Within r2SCAN+rVV10, BiIrTe (No. 14) is found to have an interband ε2 (0.5 eV) of 0.68, an interband ε2 (0.75 eV) of 1.3, an interband ε2 (1 eV) of 4.5, an interband ε2 (1.25 eV) of 10, an interband ε2 (1.5 eV) of 19 and an interband ε2 (2 eV) of 22.
CaRh4In (No. 216) was studied in DFT (r2SCAN), where its interband ε2 (3 eV) equals 10 and its interband ε2 (5 eV) equals 8.0.
Ag5Au7 (No. 12) was studied in DFT (r2SCAN), where its interband ε2 (0.5 eV) equals 101, its interband ε2 (0.75 eV) equals 28, its interband ε2 (1 eV) equals 11, its interband ε2 (1.25 eV) equals 5.7, its interband ε2 (1.5 eV) equals 3.3 and its interband ε2 (2 eV) equals 1.5.
SrAl2Sn2 (No. 139) was studied in DFT (r2SCAN), where its interband ε2 (3 eV) equals 26 and its interband ε2 (5 eV) equals 4.3.
Cu2MnAl Heusler alloy was studied in DFT (r2SCAN), where its interband ε2 (0.5 eV) equals 10, its interband ε2 (0.75 eV) equals 9.3, its interband ε2 (1 eV) equals 8.0, its interband ε2 (1.25 eV) equals 18, its interband ε2 (1.5 eV) equals 16 and its interband ε2 (2 eV) equals 5.5.
Within DFT (r2SCAN), ZrRuIrGa (No. 216) is found to have an interband ε2 (3 eV) of 16 and an interband ε2 (5 eV) of 17.
YIn2Sn (No. 123) was studied in DFT (r2SCAN), where its interband ε2 (3 eV) equals 10 and its interband ε2 (5 eV) equals 6.4.
LaNb2Ga4 (No. 139) was studied in DFT (r2SCAN), where its interband ε2 (0.5 eV) equals 49, its interband ε2 (0.75 eV) equals 36, its interband ε2 (1 eV) equals 29, its interband ε2 (1.25 eV) equals 21, its interband ε2 (1.5 eV) equals 19 and its interband ε2 (2 eV) equals 21.
AgPdSe4 (P2/m) was studied in DFT (r2SCAN), where its interband ε2 (3 eV) equals 10 and its interband ε2 (5 eV) equals 3.6.
SrPdAu11 (No. 12) was studied in DFT (r2SCAN), where its interband ε2 (0.5 eV) equals 62, its interband ε2 (0.75 eV) equals 50, its interband ε2 (1 eV) equals 42, its interband ε2 (1.25 eV) equals 27, its interband ε2 (1.5 eV) equals 17 and its interband ε2 (2 eV) equals 12.
Within DFT (r2SCAN), CaCu (No. 63) is found to have an interband ε2 (3 eV) of 4.3 and an interband ε2 (5 eV) of 3.1.
SrPd2Zn2 (No. 139) was studied in DFT (r2SCAN), where its interband ε2 (3 eV) equals 6.5 and its interband ε2 (5 eV) equals 4.0.
Within DFT (r2SCAN), C14 Laves phase YbMg2 is found to have an interband ε2 (3 eV) of 5.1 and an interband ε2 (5 eV) of 2.3.
Within DFT (r2SCAN), Pt3Cd (No. 221) is found to have an interband ε2 (0.5 eV) of 41, an interband ε2 (0.75 eV) of 49, an interband ε2 (1 eV) of 54, an interband ε2 (1.25 eV) of 31, an interband ε2 (1.5 eV) of 24 and an interband ε2 (2 eV) of 21.
Within DFT (r2SCAN), LaWN3 (P4mm) is found to have an interband ε2 (3 eV) of 6.2 and an interband ε2 (5 eV) of 7.6.
BaSrRhCu (No. 160) was studied in r2SCAN+rVV10, where its interband ε2 (3 eV) equals 7.3 and its interband ε2 (5 eV) equals 2.6.